Calculated properties

Sn2BeMgP4 [I-4], aluminum-on-magnesium substitution (Al(Mg)), at the allowed chemical potentials that minimize its formation energy by r2SCAN with HSE06 band edges → formation energy with Fermi level at valence band top (charge +1) -0.92 eV, formation energy with Fermi level at valence band top (charge 0) 0.93 eV
NaW2O5(AsO4) [P212121], N on O's site, site 4a at 0.1 0.75 0.2, in the growth that favours it most by r2SCAN with HSE06 band edges (remark: further charges may be stable) → formation energy with Fermi level at valence band top (charge +1) 2.73 eV, formation energy with Fermi level at valence band top (charge 0) 4.20 eV, formation energy with Fermi level at valence band top (charge -1) 5.62 eV
Mo4Y2O15 [P21/c], interstitial hydrogen atom (H(i)), at the allowed chemical potentials that minimize its formation energy by r2SCAN with HSE06 band edges (remark: further charges may be stable) → formation energy with Fermi level at valence band top (charge +1) -2.44 eV, formation energy with Fermi level at valence band top (charge 0) 0.50 eV, formation energy with Fermi level at valence band top (charge -1) 5.90 eV
rhombohedral yttrium oxyfluoride [R-3m], interstitial tantalum atom (Ta(i)), at the allowed chemical potentials that minimize its formation energy by r2SCAN with HSE06 band edges (remark: further charges may be stable) → formation energy with Fermi level at valence band top (charge +5) -10.46 eV, formation energy with Fermi level at valence band top (charge +4) -7.89 eV, formation energy with Fermi level at valence band top (charge +3) -5.66 eV, formation energy with Fermi level at valence band top (charge +2) -2.10 eV, formation energy with Fermi level at valence band top (charge +1) 1.81 eV
cubic ruthenium diselenide, nitrogen-on-selenium substitution (N(Se)), at the allowed chemical potentials that minimize its formation energy by r2SCAN with HSE06 band edges (remark: further charges may be stable) → formation energy with Fermi level at valence band top (charge +3) 1.65 eV, formation energy with Fermi level at valence band top (charge +2) 2.18 eV, formation energy with Fermi level at valence band top (charge +1) 2.93 eV, formation energy with Fermi level at valence band top (charge 0) 4.05 eV, formation energy with Fermi level at valence band top (charge -1) 5.03 eV
InMg2AgS4 [I-42m], indium antisite on the magnesium site (In(Mg)), at the allowed chemical potentials that minimize its formation energy by r2SCAN with HSE06 band edges (remark: further charges may be stable) → formation energy with Fermi level at valence band top (charge +1) -1.42 eV, formation energy with Fermi level at valence band top (charge -1) 4.10 eV
M-type lutetium tantalate [C2/c], tantalum interstitial (Ta(i)), at the allowed chemical potentials that minimize its formation energy by r2SCAN with HSE06 band edges → formation energy with Fermi level at valence band top (charge +5) -12.69 eV, formation energy with Fermi level at valence band top (charge +4) -9.24 eV, formation energy with Fermi level at valence band top (charge +3) -6.32 eV, formation energy with Fermi level at valence band top (charge +2) -2.79 eV, formation energy with Fermi level at valence band top (charge 0) 5.11 eV
Zn3P2S8 [P-4n2], nitrogen-on-sulfur substitution (N(S)), most favourable growth environment for this defect, position 8i, (x, y, z) = (0.02, 0.75, 0.86) by r2SCAN with HSE06 band edges (remark: further charges may be stable) → formation energy with Fermi level at valence band top (charge +2) 3.47 eV, formation energy with Fermi level at valence band top (charge +1) 3.49 eV, formation energy with Fermi level at valence band top (charge 0) 2.59 eV, formation energy with Fermi level at valence band top (charge -1) 3.50 eV